Bi3Sr [Pm-3m]; optB88-vdW; unit cell volume (4 atoms): 134.8 Å³; volume per atom: 33.69 Å³
GaInAl2Se4 [I222]; DFT-PBEsol; unit cell volume (16 atoms): 373.6 Å³
ScAu2Si [Cmcm]; DFT-r2SCAN; unit cell volume (Z = 4): 280.3 Å³
TiCu2MgS4 [I-4]; DFT-HSE06; unit cell volume (Z = 2): 316.7 Å³; volume per atom: 19.80 Å³